## C<sub>8</sub>H<sub>6</sub>Te<sub>2</sub> (space group P2<sub>1</sub>/c), under 0.5 GPa pressure
HSE06+D3 results
longest distance from H to its first shell of neighbours: 1.087 Å
change in volume: -5.220 %

## C52H46O4 (space group P-1), at 4 GPa
rVV10 results
longest distance from H to its first shell of neighbours: 1.104 Å
change in volume: -14.57 %